Calculated properties

r2SCAN + spin-orbit coupling gives hole carriers in CaMg2P2 (#164) a highest power factor over relaxation time (300 K) of 8.5 ×10¹⁰ W/(m K² s), a highest power factor over relaxation time (600 K) of 28 ×10¹⁰ W/(m K² s) and a highest power factor over relaxation time (900 K) of 52 ×10¹⁰ W/(m K² s).

r2SCAN + spin-orbit coupling predicts that electrons in ScSb3S6 (P21/m) (remark: The undoped crystal's own electrons and holes change the coefficient by 10 μV/K or more up to 10¹⁸ per cm³ at 900 K, and the second set's often at heavier doping and lower temperature too. Those values hang on the gap, and on giving electrons and holes the same relaxation time. r2SCAN usually makes a gap too narrow. HSE06 gives these bands a gap of 1.38 eV) has a highest power factor over relaxation time (300 K) of 5.6 ×10¹⁰ W/(m K² s), a highest power factor over relaxation time (600 K) of 11 ×10¹⁰ W/(m K² s) and a highest power factor over relaxation time (900 K) of 15 ×10¹⁰ W/(m K² s).

HSE06 + spin-orbit coupling predicts that n-type carriers in Ba3In(BO3)3 (#148) has a highest power factor over relaxation time (300 K) of 3.2 ×10¹⁰ W/(m K² s), a highest power factor over relaxation time (600 K) of 8.2 ×10¹⁰ W/(m K² s) and a highest power factor over relaxation time (900 K) of 13 ×10¹⁰ W/(m K² s).

HSE06 + spin-orbit coupling predicts that hole carriers in Ba4Au2AsP (#10) has a highest power factor over relaxation time (300 K) of 9.6 ×10¹⁰ W/(m K² s), a highest power factor over relaxation time (600 K) of 15 ×10¹⁰ W/(m K² s) and a highest power factor over relaxation time (900 K) of 19 ×10¹⁰ W/(m K² s).

r2SCAN + spin-orbit coupling predicts that hole carriers in Hg2ZnSe3 (#9) (remark: The undoped crystal's own electrons and holes change the coefficient by 10 μV/K or more up to 10¹⁹ per cm³ at 300 K, up to 10²⁰ at 600 K and up to 10²⁰ at 900 K, and the second set's often at heavier doping and lower temperature too. Those values, of which some even have their sign reversed, hang on the gap, and on giving electrons and holes the same relaxation time. r2SCAN usually makes a gap too narrow. HSE06 gives these bands a gap of 0.47 eV) has a highest power factor over relaxation time (300 K) of 8.0 ×10¹⁰ W/(m K² s), a highest power factor over relaxation time (600 K) of 26 ×10¹⁰ W/(m K² s) and a highest power factor over relaxation time (900 K) of 44 ×10¹⁰ W/(m K² s).

HSE06 + spin-orbit coupling gives hole carriers in Rb2PdI2Br4 (#139) a highest power factor over relaxation time (with a coefficient of at least 100 microvolt per K, 300 K) of 9.1 ×10¹⁰ W/(m K² s).

r2SCAN + spin-orbit coupling gives holes in InAlO3 (P63/mmc) a highest power factor over relaxation time (300 K) of 29 ×10¹⁰ W/(m K² s), a highest power factor over relaxation time (600 K) of 60 ×10¹⁰ W/(m K² s) and a highest power factor over relaxation time (900 K) of 75 ×10¹⁰ W/(m K² s).

r2SCAN + spin-orbit coupling predicts that hole carriers in Ba2MoO3F4 (#9) (remark: The holes are so heavy that they may hop rather than move in bands, which the calculation assumes) has a highest power factor over relaxation time (300 K) of 7.1 ×10¹⁰ W/(m K² s), a highest power factor over relaxation time (600 K) of 8.4 ×10¹⁰ W/(m K² s) and a highest power factor over relaxation time (900 K) of 8.5 ×10¹⁰ W/(m K² s).

HSE06 + spin-orbit coupling predicts that hole carriers in HT-clinoenstatite MgSiO3 has a highest power factor over relaxation time (300 K) of 7.1 ×10¹⁰ W/(m K² s), a highest power factor over relaxation time (600 K) of 11 ×10¹⁰ W/(m K² s) and a highest power factor over relaxation time (900 K) of 11 ×10¹⁰ W/(m K² s).

r2SCAN + spin-orbit coupling predicts that n-type carriers in ZnInGaSe4 (#82) has a highest power factor over relaxation time (300 K) of 1.5 ×10¹⁰ W/(m K² s), a highest power factor over relaxation time (600 K) of 4.1 ×10¹⁰ W/(m K² s) and a highest power factor over relaxation time (900 K) of 8.4 ×10¹⁰ W/(m K² s).

HSE06 + spin-orbit coupling gives hole carriers in LiBeBO3 (#2) (remark: The holes are so heavy that they may hop rather than move in bands, which the calculation assumes) a highest power factor over relaxation time (300 K) of 20 ×10¹⁰ W/(m K² s), a highest power factor over relaxation time (600 K) of 25 ×10¹⁰ W/(m K² s) and a highest power factor over relaxation time (900 K) of 25 ×10¹⁰ W/(m K² s).

r2SCAN + spin-orbit coupling predicts that n-type carriers in Na2U2SiO8F2 (#141) (remark: The electrons are so heavy that they may hop rather than move in bands, which the calculation assumes) has a highest power factor over relaxation time (300 K) of 4.7 ×10¹⁰ W/(m K² s), a highest power factor over relaxation time (600 K) of 3.3 ×10¹⁰ W/(m K² s) and a highest power factor over relaxation time (900 K) of 2.5 ×10¹⁰ W/(m K² s).

r2SCAN + spin-orbit coupling predicts that hole carriers in melilite-type Ba2MgGe2O7 (remark: The holes are so heavy that they may hop rather than move in bands, which the calculation assumes) has a highest power factor over relaxation time (300 K) of 7.4 ×10¹⁰ W/(m K² s).

HSE06 + spin-orbit coupling predicts that hole carriers in Ba2Lu2O5 (#46) has a highest power factor over relaxation time (300 K) of 6.5 ×10¹⁰ W/(m K² s), a highest power factor over relaxation time (600 K) of 17 ×10¹⁰ W/(m K² s) and a highest power factor over relaxation time (900 K) of 27 ×10¹⁰ W/(m K² s).

HSE06 + spin-orbit coupling gives n-type carriers in In2GeSe (#122) a highest power factor over relaxation time (300 K) of 0.70 ×10¹⁰ W/(m K² s), a highest power factor over relaxation time (600 K) of 2.0 ×10¹⁰ W/(m K² s) and a highest power factor over relaxation time (900 K) of 3.7 ×10¹⁰ W/(m K² s).

HSE06 + spin-orbit coupling predicts that n-type carriers in MgSnTeO6 (#150) has a highest power factor over relaxation time (300 K) of 2.4 ×10¹⁰ W/(m K² s), a highest power factor over relaxation time (600 K) of 6.6 ×10¹⁰ W/(m K² s) and a highest power factor over relaxation time (900 K) of 12 ×10¹⁰ W/(m K² s).

HSE06 + spin-orbit coupling predicts that holes in SrMgP2O7 (P21/c) (remark: The holes are so heavy that they may hop rather than move in bands, which the calculation assumes) has a highest power factor over relaxation time (300 K) of 8.5 ×10¹⁰ W/(m K² s).

r2SCAN + spin-orbit coupling predicts that n-type carriers in KHC3O2 (#14) (remark: The electrons are so heavy that they may hop rather than move in bands, which the calculation assumes) has a highest power factor over relaxation time (300 K) of 5.5 ×10¹⁰ W/(m K² s), a highest power factor over relaxation time (600 K) of 4.3 ×10¹⁰ W/(m K² s) and a highest power factor over relaxation time (900 K) of 3.2 ×10¹⁰ W/(m K² s).

r2SCAN + spin-orbit coupling predicts that n-type carriers in Cd2TeS (#122) has a highest power factor over relaxation time (300 K) of 1.3 ×10¹⁰ W/(m K² s), a highest power factor over relaxation time (600 K) of 3.7 ×10¹⁰ W/(m K² s) and a highest power factor over relaxation time (900 K) of 6.6 ×10¹⁰ W/(m K² s).

hybrid DFT (HSE06) predicts that n-type carriers in Cs3TbF6 (#225) has a highest power factor over relaxation time (300 K) of 2.9 ×10¹⁰ W/(m K² s), a highest power factor over relaxation time (600 K) of 8.0 ×10¹⁰ W/(m K² s) and a highest power factor over relaxation time (900 K) of 14 ×10¹⁰ W/(m K² s).

hybrid DFT (HSE06) predicts that n-type carriers in DyCdGa (#189) has a highest power factor over relaxation time (300 K) of 1.0 ×10¹⁰ W/(m K² s), a highest power factor over relaxation time (600 K) of 5.0 ×10¹⁰ W/(m K² s) and a highest power factor over relaxation time (900 K) of 10 ×10¹⁰ W/(m K² s).

r2SCAN + spin-orbit coupling gives n-type carriers in red HgI2 a highest power factor over relaxation time (300 K) of 2.3 ×10¹⁰ W/(m K² s), a highest power factor over relaxation time (600 K) of 8.2 ×10¹⁰ W/(m K² s) and a highest power factor over relaxation time (900 K) of 14 ×10¹⁰ W/(m K² s).

HSE06 + spin-orbit coupling predicts that n-type carriers in Li4SrP2 (#166) has a highest power factor over relaxation time (300 K) of 13 ×10¹⁰ W/(m K² s), a highest power factor over relaxation time (600 K) of 36 ×10¹⁰ W/(m K² s) and a highest power factor over relaxation time (900 K) of 63 ×10¹⁰ W/(m K² s).

r2SCAN + spin-orbit coupling predicts that hole carriers in Sr3BN3 (#123) (remark: The undoped crystal's own electrons and holes change the coefficient by 10 μV/K or more up to 10¹⁸ per cm³ at 900 K, and the second set's often at heavier doping and lower temperature too. Those values hang on the gap, and on giving electrons and holes the same relaxation time. r2SCAN usually makes a gap too narrow. HSE06 gives these bands a gap of 1.30 eV) has a highest power factor over relaxation time (300 K) of 11 ×10¹⁰ W/(m K² s), a highest power factor over relaxation time (600 K) of 24 ×10¹⁰ W/(m K² s) and a highest power factor over relaxation time (900 K) of 35 ×10¹⁰ W/(m K² s).